DFT results

| crystal | symmetry | functional | formation energy [eV per atom] |
|---|---|---|---|
| CaIrIn$_2$ intermetallic | Cmcm | PET-MAD-S 1.6 (machine-learned potential) | -0.6 |
| InGaSn$_5$ intermetallic | P4/mmm | r²SCAN | 0.2 |
| copper indium zirconium sulfide CuInZrS$_3$ | P2$_1$/m | r²SCAN | -1.1 |
| titanium palladium phosphide TiPd$_5$P | P4/mmm | r²SCAN | -0.6 |
| MgAg2SiS4 | I-42m | r²SCAN | -0.8 |
| Be$_2$SnSiPAs$_3$ | P1 | PBEsol | -0.2 |
| nickel cobalt palladium selenide Ni$_4$CoPdSe$_8$ | F-43m | r²SCAN | -0.3 |
| TaNi4Rh | F-43m | r²SCAN | -0.3 |
| Y$_2$ScMg$_8$ intermetallic | C2/m | r²SCAN | 0.0 |
| Sc$_3$Sb$_2$Te | P-3m1 | PBEsol | -1.1 |
| mercury zinc telluride HgZn$_2$Te$_3$ | Cc | HSE06+D3 | -0.4 |
| copper nickel rhodium oxide CuNiRhO$_4$ | Imma | r2SCAN+U | -1.0 |
| Cd$_2$Br$_3$Cl$_3$ | C2 | PBEsol | -0.8 |
| C$_{12}$H$_6$N$_2$O$_4$Pb | Pmn2$_1$ | r2SCAN+rVV10 | -0.3 |
| calcium cobalt arsenide CaCo$_4$As$_{12}$ | Im-3 | r²SCAN | -0.3 |
| La$_3$CeO$_4$Cl$_4$ | Pmm2 | r2SCAN+U | -3.5 |